DFT results

| Formula | Symmetry | Functional | Result |
|---|---|---|---|
| SrPtBi2 | Cmmm | r²SCAN+rVV10 | nearest neighbours (Pt–Bi) 2.75 Å; nearest neighbours (Sr–Pt) 3.11 Å |
| Tl2TiW3O12 | R-3m | r²SCAN | nearest neighbours (W–O) 1.87 Å; nearest neighbours (Ti–O) 1.94 Å; nearest neighbours (Tl–O) 2.98 Å |
| W3Te2Se4 | P3m1, No. 156 | r²SCAN+rVV10 | nearest neighbours (W–Se) 2.55 Å; nearest neighbours (W–Te) 2.70 Å |
| BaInSiH | P3m1 | r²SCAN | nearest neighbours (In–H) 1.96 Å; nearest neighbours (Ba–H) 2.65 Å; nearest neighbours (In–Si) 2.65 Å |
| YCuS2 | Pnma | r²SCAN | nearest neighbours (Cu–S) 2.29 Å; nearest neighbours (Y–S) 2.66 Å |
| BaIBr | Pnma | r²SCAN+rVV10 | nearest neighbours (Ba–Br) 3.26 Å; nearest neighbours (Ba–I) 3.64 Å |
| Cu3AsTe4 | Pmn2_1, No. 31 | r²SCAN+rVV10 | nearest neighbours (Cu–Te) 2.52 Å; nearest neighbours (As–Te) 2.65 Å |
| C12H24CaCl2N6O7 | C2 | r²SCAN+rVV10 | nearest neighbours (O–H) 0.97 Å; nearest neighbours (N–H) 1.02 Å; nearest neighbours (C–H) 1.08 Å; nearest neighbours (C–O) 1.25 Å; nearest neighbours (C–N) 1.32 Å; nearest neighbours (C–C) 1.37 Å |
| Ag3TcI2F6 | P-1, No. 2 | r²SCAN | nearest neighbours (Tc–F) 1.90 Å; nearest neighbours (Ag–F) 2.49 Å; nearest neighbours (Ag–I) 2.71 Å |
| C16H14O2 | P2_12_12, No. 18 | r²SCAN+rVV10 | nearest neighbours (C–H) 1.08 Å; nearest neighbours (C–O) 1.22 Å; nearest neighbours (C–C) 1.38 Å |
| AgSbOSe | P4/nmm, No. 129 | r²SCAN | nearest neighbours (Sb–O) 2.28 Å; nearest neighbours (Ag–Ag) 2.76 Å; nearest neighbours (Ag–Se) 2.78 Å |
| CaHfV2O8 | I-4m2 | r²SCAN | nearest neighbours (V–O) 1.70 Å; nearest neighbours (Hf–O) 2.17 Å; nearest neighbours (Ca–O) 2.28 Å |
| Sc5PdCu4 | P4/mmm, No. 123 | r²SCAN | nearest neighbours (Sc–Cu) 2.80 Å; nearest neighbours (Sc–Pd) 2.84 Å |
| CuAuF4 | P-1, No. 2 | r²SCAN | nearest neighbours (Cu–F) 1.87 Å; nearest neighbours (Au–F) 2.07 Å |
| UPu3P4 | Pm-3m | r²SCAN | nearest neighbours (Pu–P) 2.86 Å; nearest neighbours (U–P) 2.86 Å |
| (NH4)2S2O5 | Pnma, No. 62 | r²SCAN+rVV10 | nearest neighbours (N–H) 1.02 Å; nearest neighbours (S–O) 1.47 Å |
| K3InW2O9 | P-3m1, No. 164 | r²SCAN | nearest neighbours (W–O) 1.85 Å; nearest neighbours (In–O) 2.14 Å; nearest neighbours (K–O) 2.80 Å |
| C13H13ClN2O3 | P2_1, No. 4 | r²SCAN+rVV10 | nearest neighbours (C–Cl) 1.74 Å |
| MgSn4Te5 | R-3m, No. 166 | r²SCAN+rVV10 | nearest neighbours (Mg–Te) 3.02 Å; nearest neighbours (Sn–Te) 3.14 Å |
| TeSO4 | Cc, No. 9 | r²SCAN | nearest neighbours (S–O) 1.49 Å; nearest neighbours (Te–O) 1.90 Å |
| Rb2Ag2NpTe4 | C2/m, No. 12 | r²SCAN+rVV10 | nearest neighbours (Ag–Te) 2.81 Å; nearest neighbours (Np–Te) 3.06 Å; nearest neighbours (Rb–Te) 3.62 Å |
| VNiAs | P-62m | r²SCAN | nearest neighbours (Ni–As) 2.32 Å; nearest neighbours (V–As) 2.52 Å |
| MnNiAs6 | C2/m | r²SCAN | nearest neighbours (Ni–As) 2.39 Å; nearest neighbours (Mn–As) 2.43 Å |
| ZnInF3 | Pm-3m, No. 221 | r²SCAN | nearest neighbours (Zn–F) 2.06 Å; nearest neighbours (In–F) 2.91 Å |